First-principles data

[PBEsol] Ag1 Br1 Cl5 In1 Rb2 (space group I4mm, tetragonal): unit cell volume = 562.3 Å³, number of formula units Z = 2
[PBE] Mo1 N2 Zr1 (space group P-6m2, hexagonal): unit cell volume (Z = 1) = 44.61 Å³, volume per atom = 11.15 Å³
[r2SCAN+rVV10] Ba3PbBr4F4 (space group P4mm): unit cell volume = 289.6 Å³, number of formula units Z = 1
[r2SCAN] Rh3AsP (space group I212121): unit cell volume = 292.5 Å³, number of formula units Z = 4
[PBEsol] CaZn2Cu3 (space group Cmmm): unit cell volume (12 atoms) = 184.7 Å³, volume per atom = 15.39 Å³
[r2SCANh] K3ZnPH2 (space group Imm2): unit cell volume (Z = 2) = 366.2 Å³
[r2SCAN] As1 K1 La4 Te4 (space group R-3m, rhombohedral): unit cell volume (hexagonal axes) = 1051 Å³, number of formula units Z = 3
[PET-MAD-S 1.6 (machine-learned potential)] Mo1 N2 W2 Zr1 (space group P4mm, tetragonal): unit cell volume = 77.05 Å³, number of formula units Z = 1
[r2SCAN] Na12In2CuAgO8 (space group Amm2): unit cell volume = 849.3 Å³, number of formula units Z = 2
[LDA] Ga1 N1 O4 (space group P3_121, trigonal): unit cell volume (18 atoms) = 172.9 Å³
[PET-OMat-S (machine-learned potential)] B2 MgDy: unit cell volume = 54.02 Å³, number of formula units Z = 1
[LDA] Cu1 Li1 Mg1 S1 Sn1 Te3 (space group P1, triclinic): unit cell volume = 216.5 Å³, number of formula units Z = 1
[PBE] Al1 As1 Ga1 N1 (space group P-6m2, hexagonal): unit cell volume (4 atoms) = 69.49 Å³, volume per atom = 17.37 Å³
[SCAN+rVV10] C4 Mo1 Ta4 (space group I4/m, tetragonal): unit cell volume (18 atoms) = 211.2 Å³
[r2SCAN] MoPO4·H2O (space group C2/c, monoclinic): unit cell volume = 365.8 Å³, number of formula units Z = 4
[PBE] Lu2 Ni3 Si1 (space group P6_3/mmc, hexagonal): unit cell volume (Z = 2) = 181.0 Å³
[rev-vdW-DF2] GeSiTe3 (space group R3): unit cell volume (hexagonal axes) = 982.5 Å³, number of atoms in the cell = 30
[SevenNet-l3i5+D3(BJ) (machine-learned potential)] K2NiF4-type barium orthoplumbate: unit cell volume (Z = 2) = 253.3 Å³
[r2SCAN+U] Ag1 Co1 F6 Ir1 (space group P-31c, trigonal): unit cell volume = 258.3 Å³, number of atoms in the cell = 18, volume per atom = 14.35 Å³
[AM05] indium(III) fluoride (space group R-3c, rhombohedral): unit cell volume (hexagonal axes) = 389.0 Å³, number of formula units Z = 6
[PET-OMAD-S (machine-learned potential)] hydrophilite (calcium chloride) (remark: doubtful): unit cell volume (Z = 2) = 166.2 Å³
[LDA] Hf3 Te2 (space group I4/mmm, tetragonal): unit cell volume (Z = 2) = 232.3 Å³
[r2SCAN] Cd3 Pd1 (space group Pm-3m, cubic): unit cell volume = 74.41 Å³, number of formula units Z = 1
[r2SCAN+rVV10] Sb1 Se1 (space group Pbcm, orthorhombic): unit cell volume (16 atoms) = 460.8 Å³
[PBEsol] Cd3 Hg1 Se4 (space group P-43m, cubic): unit cell volume (8 atoms) = 226.4 Å³, volume per atom = 28.30 Å³
[r2SCAN] barium tritelluride (space group P-42_1m, tetragonal): unit cell volume (Z = 2) = 289.7 Å³
[AM05] AgAu2InSb2 (space group P-4m2): unit cell volume (Z = 1) = 139.3 Å³
[r2SCAN] C3 Mo1 Si1 Ti1 (space group P3m1, trigonal): unit cell volume (6 atoms) = 72.51 Å³, volume per atom = 12.08 Å³
[r2SCAN+rVV10] Cu3 Sn1 (space group Immm, orthorhombic): unit cell volume (Z = 2) = 110.5 Å³
[PBE] niobium phosphide (space group I4_1md, tetragonal): unit cell volume (Z = 4) = 128.1 Å³
[SevenNet-l3i5 (machine-learned potential)] Nb1 O4 V1 (space group P-42_1m, tetragonal): unit cell volume = 139.5 Å³, number of atoms in the cell = 12
[r2SCAN] Cu1 Mg2 O3 (space group C2/m, monoclinic): unit cell volume (Z = 2) = 113.3 Å³